Simulation summary

Compound  Space group  System  Theory  Remark  Result
ZnSO4  Pnma  interstitial H  HSE06  By its imaginary polar vibration the perfect crystal would distort at 0 K, and these numbers are for the undistorted form  transition level above valence band (+1/-1) 4.72 eV; transition level below conduction band (+1/-1) 1.51 eV
BaGe2P2  P42mc, no. 105  oxygen-for-phosphorus substitution  HSE06  -  transition level above valence band (+1/-1) 0.98 eV; transition level below conduction band (+1/-1) 0.27 eV
La3Au3Bi4  I-43d, no. 220  gold monovacancy  r2SCAN+rVV10 with HSE06 band edges  -  transition level above valence band (0/-1) 0.01 eV; transition level below conduction band (0/-1) 0.76 eV
Si2N2O  Cmc21  O on N's site next to O on N's site  r²SCAN  the host may rearrange around O_N–O_N(0)  transition level above valence band (+2/0) 2.48 eV
4H-silicon carbide  -  scandium-for-silicon substitution paired with a boron-for-carbon substitution  HSE06  B_C–Sc_Si(+3) can rearrange into a lower defect; B_C–Sc_Si(+3) has rearranged away from the named sites; B_C–Sc_Si can rearrange into a lower defect  transition level above valence band (+3/0) 0.17 eV; transition level below conduction band (+3/0) 2.97 eV
ZnBeGe2N4  I-4  N vacancy  HSE06  -  transition level above valence band (+1/0) 2.58 eV; transition level below conduction band (+1/0) 1.24 eV; transition level above valence band (0/-1) 3.18 eV; transition level below conduction band (0/-1) 0.64 eV
Ga2TeS4  I4/m  Br on S's site  DD-RSH-CAM  -  transition level above valence band (+1/-1) 1.70 eV; transition level below conduction band (+1/-1) 1.08 eV
K3AlAs2  P-1, no. 2  carbon-for-arsenic substitution, site multiplicity 2, Wyckoff letter i, coordinates 0.37, 0.28, 0.65  HSE06  -  transition level above valence band (+2/+1) 0.55 eV; transition level below conduction band (+2/+1) 0.60 eV; transition level above valence band (+1/0) 0.62 eV; transition level below conduction band (+1/0) 0.54 eV